Simulation summary

r2SCAN+rVV10 gives PON<sub>9</sub> (No. 14) a unit cell volume of 595.3 Å³ and a number of atoms in the cell of 44.

PET-OMAD-S+D3(BJ) (machine-learned potential) predicts that Ga<sub>2</sub>Al<sub>2</sub>Te<sub>2</sub>SeS (No. 156) has a unit cell volume of 201.0 Å³, a number of formula units Z of 1 and a volume per atom of 25.12 Å³.

r2SCAN+D3(BJ) predicts that AlInS<sub>3</sub> (No. 36) has a conventional cell volume of 443.8 Å³ and a number of formula units Z of 4.

r2SCAN-L gives Zn<sub>3</sub>MgSe<sub>2</sub>Te<sub>2</sub> (No. 35) a unit cell volume of 425.7 Å³, a number of formula units Z of 2 and a volume per atom of 26.61 Å³.

LDA predicts that KCsH<sub>2</sub>F<sub>4</sub> (No. 97) has a volume of the unit cell (16 atoms) of 236.0 Å³.

MACE-MPA-0 (machine-learned potential) predicts that TiS (P-6m2) has a unit cell volume (Z = 1) of 29.93 Å³.

PBE gives MoWO5 (I4mm) a volume of the unit cell of 252.1 Å³ and a number of formula units Z of 2.

HSE06 gives Cu3Co4O7 (R3m) a volume of the conventional unit cell (hexagonal axes, 42 atoms) of 423.4 Å³ and a volume per atom of 10.08 Å³.